Simulation summary

With optB88-vdW, we obtain for K2Ag2ThS4 in No. 12 a cell volume (Z = 2) of 449.6 Å³.
With LDA, we obtain for Ca2ZnAl6 in C2/m a volume of the conventional unit cell (Z = 2) of 343.3 Å³.
With GGA-PBEsol, we obtain for CsGdHgSe3 in No. 63 a cell volume V of 739.9 Å³ and a number of formula units Z of 4.
Calculations on Sr2TlAsI2 in No. 187 with GGA-PBE yield a unit-cell volume of 234.2 Å³ and a number of atoms in the cell of 6.
With vdW-DF2, we obtain for ZrNb2N in No. 129 a unit-cell volume of 131.0 Å³ and a number of atoms in the cell of 8.
With r²SCAN, we obtain for IrCu in C2/m a cell volume V (12 atoms) of 157.3 Å³.
Calculations on TlMg2SbO6 in No. 146 with r2SCAN+rVV10 yield a conventional cell volume (hexagonal axes, Z = 3) of 343.8 Å³.
Calculations on L12 Pt3Pb with PET-OMAD-S (machine-learned potential) yield a conventional cell volume of 67.39 Å³, a number of formula units Z of 1 and a volume per atom of 16.85 Å³.